{"compound": "In₂ZrF₆", "space_group": "No. 164", "method": "r2SCAN+rVV10 shifted to the HSE06 gap", "calculated optical absorption onset relative to Eg [eV]": 1.09, "photon energy hν at the 10 per micron onset of direct absorption [eV]": 2.69, "linear absorption coefficient (direct transitions, 589 nm) [per μm]": 0.00, "ideal solar cell efficiency for a 0.5 μm thick absorber with direct absorption only [%]": 5.7}
{"compound": "amorphous niobium lanthanum zirconium oxide (La/(Nb+La+Zr) = 0.34, Zr/(Nb+La+Zr) = 0.31)", "method": "r2SCAN+rVV10", "remark": "a learned potential made the glass", "harmonic specific heat at 100 K [J/(g K)]": 0.182, "harmonic specific heat at 150 K [J/(g K)]": 0.269, "harmonic specific heat at 200 K [J/(g K)]": 0.334, "harmonic specific heat at 250 K [J/(g K)]": 0.381, "harmonic specific heat at 300 K [J/(g K)]": 0.415, "harmonic specific heat at 400 K [J/(g K)]": 0.458}
{"compound": "C", "space_group": "Fd-3m", "system": "Al on C's site next to O on C's site", "method": "r2SCAN", "pairing energy (isolated defects minus complex) for (Al_C-O_C)⁺ formed from Al_C⁰ + O_C⁺ [eV]": 4.38, "pairing energy (isolated defects minus complex) for (Al_C-O_C)⁰ formed from Al_C⁻ + O_C⁺ [eV]": 4.42, "pairing energy (isolated defects minus complex) for (Al_C-O_C)⁻ formed from Al_C⁻ + O_C⁰ [eV]": 3.40, "pairing energy (isolated defects minus complex) for (Al_C-O_C)²⁻ formed from Al_C⁻ + O_C⁻ [eV]": 3.03}
{"compound": "Mg5TeSe4", "space_group": "Immm", "method": "MACE-MPA-0 (machine-learned potential)", "remark": "without LO-TO splitting", "ω_max(Γ) [1/cm]": 292}
{"compound": "K₂Cd₂Te₂S", "space_group": "No. 12", "method": "r2SCAN+rVV10", "calculated minimum direct band gap [eV]": 2.06, "calculated E_gap with SO coupling [eV]": 1.89}
{"compound": "Ba₂Li", "space_group": "No. 140", "system": "on the lattice of Ba2Zn", "method": "HSE06", "remark": "without LO-TO splitting", "ω_max(Γ) [1/cm]": 239}
{"compound": "Sc₂SiTe", "space_group": "No. 166", "method": "r2SCAN", "λep": 0.11, "Σλ_ν/λ for the three lowest phonon branches (ν = 1–3) [%]": 23, "superconducting transition temperature [K]": 0.00, "Tc^aniso [K]": 0.00, "Sommerfeld constant γ including the electron-phonon factor (1 + λ) [mJ/(K² mol of formula units)]": 1.5, "N_↑(EF) + N_↓(EF) [per eV per atom]": 0.15}
{"compound": "Ba4PtCu3", "space_group": "Pmm2", "method": "r2SCAN", "ħω_p (intraband, unscreened) [eV]": 3.10, "lowest principal unscreened plasma frequency [eV]": 2.07, "first (lowest) plasmon energy [eV]": 6.23, "−ε1/ε2 at 633 nm": 0.28, "solar absorptivity of the opaque material [%]": 49, "daylight transmission at 10 nm thickness [%]": 42}
{"compound": "La₂SnTe", "space_group": "No. 15", "method": "r2SCAN+rVV10", "magnetic moment per atom [μB per atom]": 0.0}
{"compound": "ScAgGa", "space_group": "No. 12", "method": "r2SCAN", "interband ε2 at 0.5 eV": 47, "interband ε2 at 0.75 eV": 51, "interband ε2 at 1 eV": 34, "interband ε2 at 1.25 eV": 22, "interband ε2 at 1.5 eV": 17, "interband ε2 at 2 eV": 12}
{"compound": "CuNiO₂", "space_group": "No. 141", "method": "r2SCAN+U", "compression modulus [GPa]": 179}
{"compound": "K4EuP2S8", "space_group": "Ibam", "system": "151Eu Mössbauer spectrum", "method": "r2SCAN+rVV10", "Eu IS vs. EuF₃ [mm/s]": -13.2, "eQV_zz(Eu) [mm/s]": 4.91, "electric field gradient Vzz at Eu [×10²¹ V/m²]": 3.90, "η of the EFG at Eu": 0.56}
{"compound": "Cd₂InTaO₆", "space_group": "No. 146", "method": "HISS", "calculated band gap [eV]": 4.8}
{"compound": "SrSc₂S₄", "space_group": "No. 62", "system": "electrons", "method": "HSE06 + spin-orbit coupling", "Seebeck coefficient at 600 K and a carrier concentration of 1e+18 cm⁻³ [uV/K]": -535, "Seebeck coefficient at 600 K and a carrier concentration of 1e+19 cm⁻³ [uV/K]": -339, "Seebeck coefficient at 600 K and a carrier concentration of 1e+20 cm⁻³ [uV/K]": -156, "Seebeck coefficient at 600 K and a carrier concentration of 1e+21 cm⁻³ [uV/K]": -56}
{"compound": "SrPaMoO₆", "space_group": "No. 163", "method": "r2SCAN", "unsigned on-site spin magnetic moment (Mo, w/ SOC) [Bohr magnetons]": 0.50, "total ms (with SOC) [μB per formula unit]": 0.99}
{"compound": "C₁₀H₁₄B₂CdCl₄N₂O₄", "space_group": "No. 2", "method": "r2SCAN+rVV10", "closest Cd–Cl contact distance [Å]": 2.57}